K2InF5 (P4/mmm) by HSE => unit cell volume (Z = 1) 162.6 Å³, volume per atom 20.32 Å³
Hg$_2$SSe (P6$_3$mc, no. 186) by PET-MAD-S 1.6 (machine-learned potential) => unit cell volume 223.5 Å³, number of formula units Z 2, volume per atom 27.94 Å³
AgIn$_4$Ga$_2$ (Cc, no. 9) by r²SCAN => volume of the conventional unit cell (Z = 4) 668.4 Å³, volume per atom 23.87 Å³
Gd$_3$AgSnTe$_7$ (P6$_3$, no. 173) by PBE+U => conventional cell volume (24 atoms) 748.8 Å³
TaTe$_3$Se (Ama2, no. 40) by HSE => conventional cell volume 553.2 Å³, number of atoms in the cell 20, volume per atom 27.66 Å³
AgSnBi (R$\bar{3}$m, no. 166) by r2SCAN+rVV10 => volume of the unit cell (hexagonal axes, Z = 6) 513.9 Å³
CsInI2 (P-3m1) by r²SCAN => unit-cell volume (Z = 1) 201.6 Å³
Tm-124 (Cu4TmBa2O8) by r²SCAN => conventional cell volume (30 atoms) 398.4 Å³
magnesium monosulfide (MgS) (F$\bar{4}$3m, no. 216) by PET-OMAD-S (machine-learned potential) => unit-cell volume 180.4 Å³, number of atoms in the cell 8
Nb$_{15}$Mn (Cmmm, no. 65) by GGA-PBEsol => unit cell volume (Z = 2) 543.6 Å³, volume per atom 16.99 Å³
PtNi$_2$CuGa$_4$ (P4mm, no. 99) by r²SCAN => unit cell volume 104.0 Å³, number of atoms in the cell 8, volume per atom 13.00 Å³
MgCd$_3$Te$_4$ (I$\bar{4}$2m, no. 121) by PET-OMat-S (machine-learned potential) => volume of the conventional unit cell 573.6 Å³, number of formula units Z 2